Calculated properties

[r2SCAN+rVV10] monolayer SnO/Cu(110): unrelaxed work of separation W_sep = 1.208 J m-2, interfacial separation d_int = 2.181 Å, WF of the contact = 4.501 eV, vacuum-level shift ΔE_vac upon sheet adsorption = -0.656 eV
[r2SCAN+rVV10] monolayer MoSe2/TiTe2: unrelaxed work of separation W_sep = 0.278 J m-2, interfacial separation d_int = 3.613 Å, WF of the contact = 5.030 eV, vacuum-level shift ΔE_vac upon sheet adsorption = -0.066 eV
[r2SCAN+rVV10] monolayer PbI2 on Nb(100) (remark: the sheet didn't stay whole): unrelaxed work of separation W_sep = 2.194 J m-2, interfacial separation d_int = 2.219 Å, WF of the contact = 3.669 eV, vacuum-level shift ΔE_vac upon sheet adsorption = 0.727 eV
[r2SCAN+rVV10] monolayer MoSi2N4/TiN(110): unrelaxed work of separation W_sep = 0.751 J m-2, interfacial separation d_int = 2.651 Å, WF of the contact = 3.078 eV, vacuum-level shift ΔE_vac upon sheet adsorption = 0.330 eV
[r2SCAN+rVV10] monolayer SnS/Au(110): unrelaxed work of separation W_sep = 1.090 J m-2, interfacial separation d_int = 2.453 Å, WF of the contact = 5.036 eV, vacuum-level shift ΔE_vac upon sheet adsorption = -0.929 eV
[r2SCAN+rVV10] monolayer PtTe2/HfSiS: unrelaxed work of separation W_sep = 0.332 J m-2, interfacial separation d_int = 3.166 Å, WF of the contact = 4.741 eV, vacuum-level shift ΔE_vac upon sheet adsorption = 0.014 eV
[r2SCAN+rVV10] monolayer WSSe (Se side down)/Al(110): unrelaxed work of separation W_sep = 0.479 J m-2, interfacial separation d_int = 2.79 Å, WF of the contact = 4.07 eV, vacuum-level shift ΔE_vac upon sheet adsorption = 0.570 eV
[r2SCAN+rVV10] monolayer SnS2/Ru(11-20) (remark: the sheet didn't stay whole): unrelaxed work of separation W_sep = 7.058 J m-2, interfacial separation d_int = 1.24 Å, WF of the contact = 4.445 eV, vacuum-level shift ΔE_vac upon sheet adsorption = 1.206 eV
[r2SCAN+rVV10] monolayer SnO/Mo(110): unrelaxed work of separation W_sep = 1.755 J m-2, interfacial separation d_int = 2.573 Å, WF of the contact = 4.678 eV, vacuum-level shift ΔE_vac upon sheet adsorption = -0.688 eV
[r2SCAN+rVV10] monolayer MoSSe (Se side down)/Pd(100): unrelaxed work of separation W_sep = 1.49 J m-2, interfacial separation d_int = 2.37 Å, WF of the contact = 5.17 eV, vacuum-level shift ΔE_vac upon sheet adsorption = 0.290 eV
[r2SCAN+rVV10] monolayer PtTe2/Cu3Au(111): unrelaxed work of separation W_sep = 1.14 J m-2, interfacial separation d_int = 2.53 Å, WF of the contact = 5.00 eV, vacuum-level shift ΔE_vac upon sheet adsorption = -0.440 eV
[r2SCAN+rVV10] monolayer SnSe2/PtTe2: unrelaxed work of separation W_sep = 0.285 J m-2, interfacial separation d_int = 3.407 Å, WF of the contact = 4.382 eV, vacuum-level shift ΔE_vac upon sheet adsorption = 0.842 eV
[r2SCAN+rVV10] monolayer ZrS3/Co(0001) (remark: the sheet didn't stay whole): unrelaxed work of separation W_sep = 2.383 J m-2, interfacial separation d_int = 1.937 Å, WF of the contact = 5.171 eV, vacuum-level shift ΔE_vac upon sheet adsorption = -0.345 eV
[r2SCAN+rVV10] monolayer WSe2/ZrN(100): unrelaxed work of separation W_sep = 0.882 J m-2, interfacial separation d_int = 3.03 Å, WF of the contact = 2.206 eV, vacuum-level shift ΔE_vac upon sheet adsorption = 1.553 eV
[r2SCAN+rVV10] monolayer MoTe2 on Ni(110): unrelaxed work of separation W_sep = 1.543 J m-2, interfacial separation d_int = 2.125 Å, WF of the contact = 4.389 eV, vacuum-level shift ΔE_vac upon sheet adsorption = -0.051 eV
[r2SCAN+rVV10] monolayer WSi2N4 on Bi(01-12): unrelaxed work of separation W_sep = 0.294 J m-2, WF of the contact = 4.186 eV, vacuum-level shift ΔE_vac upon sheet adsorption = -0.304 eV